Simulation summary

According to r2SCAN meta-GGA, LaIrGeP in No. 129 has a wavelength of the dip in reflectivity of 410 nm and a reflectivity at the dip wavelength of 39 %. According to r2SCAN meta-GGA, CaRh4Si3 in No. 123 has a wavelength of the dip in reflectivity of 700 nm and a reflectivity at the dip wavelength of 52 %. According to r2SCAN meta-GGA, PdCu4Sb in No. 216 has a wavelength of the dip in reflectivity of 740 nm and a reflectivity at the dip wavelength of 61 %. At the r2SCAN meta-GGA level, Rh2Te3 in No. 167 shows a wavelength of the dip in reflectivity of 670 nm and a reflectivity at the dip wavelength of 47 %. At the r2SCAN meta-GGA level, Ca3Au4Zn2 in No. 12 shows a wavelength of the dip in reflectivity of 500 nm and a reflectivity at the dip wavelength of 56 %. At the r2SCAN meta-GGA level, VCoCuAl in No. 216 shows a wavelength of the dip in reflectivity of 630 nm and a reflectivity at the dip wavelength of 46 %. According to r2SCAN meta-GGA, SrTl in Pm-3m has a wavelength of the dip in reflectivity of 530 nm and a reflectivity at the dip wavelength of 45 %. According to r2SCAN meta-GGA, Y3NiPt2Sn3 in No. 189 has a wavelength of the dip in reflectivity of 480 nm and a reflectivity at the dip wavelength of 42 %.